Calculated properties

[r2SCAN meta-GGA] Rh15MnCr4 (space group P4/mmm): zz component of the Mn electric-field-gradient tensor in its principal axis system = -0.04 ×10²¹ V/m², EFG asymmetry parameter η at the Mn site = 0.00, modulus of the manganese nuclear quadrupole coupling e²Qq/h = 0.327 MHz, highest ν_NQR(Mn) = 0.098 MHz
[r2SCAN meta-GGA] Ca2Pt2Ge (space group C2/c) (remark: metallic, and in good metals electrons carry most of the heat): Pugh's ratio B/G = 2.24, longitudinal sound velocity = 3.98 km/s, transverse elastic wave velocity vt = 2.11 km/s, Debye sound velocity vD = 2.35 km/s, T_Debye = 254 K, theoretical minimum κL = 0.60 W/(m·K)
[r2SCAN+rVV10] TmSm2Cs3Se6 (space group C2/m): electron band mass = 0.47 m0
[r2SCAN+rVV10 with HSE06 band edges] bixbyite-type Pr2O3(100) covered by TiN(100) (remark: this method failed a lab check: a barrier's change between two metals on one substrate; 4f levels left out): n-type barrier height = 1.32 eV, p-type barrier height = 3.72 eV
[r2SCAN with HSE06 band edges] Lu4Ba3O9 (space group R32), V_O, 9d site (0.55, 0, 0) (remark: further charges may be stable; The perfect crystal gains by a distortion that a defect or a carrier set off in another calculation, so it is probably unstable at 0 K, and these numbers are for the undistorted form; From another starting structure this defect rearranged the whole cell, so a lower form exists, its energies are upper limits, and its levels may be wrong): full width at half maximum of the emission band at room temperature for hole capture at charge +1 = 0.56 eV
[r2SCAN+rVV10] SnAc3C (space group Pm-3m): compression modulus = 57 GPa
[r2SCAN meta-GGA] Al2FeZr3Hf3 (space group P-62m): Hf 5d orbital occupancy per atom = 3.0, normalized first moment of the occupied Hf 5d projected density of states about EF = -1.53 eV, Zr 4d orbital occupancy per atom = 3.1, normalized first moment of the occupied Zr 4d projected density of states about EF = -1.65 eV, Fe 3d orbital occupancy per atom = 6.9, normalized first moment of the occupied Fe 3d projected density of states about EF = -1.95 eV
[r2SCAN meta-GGA] Y2SeH4 (space group R-3m): lowest ω_opt(Γ) (< 0 if imaginary) = 111.0 1/cm, mean high-frequency relative permittivity = 7.305, mean long-wavelength refractive index = 2.703
[r2SCAN meta-GGA] SnMnS2 (space group R-3m): ħω_p = 4.95 eV, Fermi velocity vF (rms) = 6.67 ×10⁵ m/s, figure of merit ρ0λ = 15.1 ×10⁻¹⁶ Ω m², smallest intraband plasma frequency = 3.75 eV, max. plasma freq. = 5.45 eV, ρ × λ (best axis) = 13.5 ×10⁻¹⁶ Ω m²
[r2SCAN meta-GGA] Ga11InAg (space group C2/m): E_f = 0.15 eV atom⁻¹
[r2SCAN meta-GGA] SnNiY2Se6 (space group Pnma): largest atomic magnetic moment = 0.85 μB, μ0M = 0.00 T, absolute spin polarisation at the Fermi level = 0.00 %, FM stabilisation energy against the most favourable competing order = -14 meV per magnetic atom
[r2SCAN meta-GGA] CrSnSe3 (space group R-3): local magnetic moment on Cr = 2.80 μB, local magnetic moment on Sn = -0.06 μB, local magnetic moment on Se = -0.14 μB